## LiBePO4 (space group Pc)
HSE06 results
mean atomic volume: 9.9 Å³ per atom

## strontium rhodium beryllium silicide SrRh₂BeSi (space group I4mm)
r2SCAN results
mean atomic volume: 17.9 Å³ per atom

## Na-Au-Sn compound Na₂Au₃Sn (space group R3̄m)
r2SCAN results
mean atomic volume: 21.4 Å³ per atom

## Cs₂SnBr₄Cl₂ (space group I4/mmm)
r2SCAN results
mean atomic volume: 35.2 Å³ per atom

## Ta-Ag compound Ta₃Ag (space group Pm3̄m)
r2SCAN results
mean atomic volume: 17.7 Å³ per atom

## zinc tin oxide ZnSnO₂ (space group P4mm), (1,1) superlattice
PBE+D3(BJ) results
mean atomic volume: 16.8 Å³ per atom

## ordered AlSb₀.₅As₀.₅ (space group P4̄m2)
PBEsol results
mean atomic volume: 26.0 Å³ per atom

## BaPbZrHfO₆ (space group P4mm)
PBE results
mean atomic volume: 14.8 Å³ per atom

## Rb-Ca-Mg-Bi compound Rb₂CaMgBi₂ (space group Pccm)
r2SCAN+rVV10 results
mean atomic volume: 38.6 Å³ per atom

## ordered Rb₀.₅K₀.₅AlH₄ (space group Cmmm)
rVV10 results
mean atomic volume: 12.1 Å³ per atom

## Ca-La-Co-Bi compound Ca₃La₃CoBi₂ (space group P6̄2m)
r2SCAN results
mean atomic volume: 31.1 Å³ per atom

## CoIr (space group P4/mmm)
PBEsol results
mean atomic volume: 12.2 Å³ per atom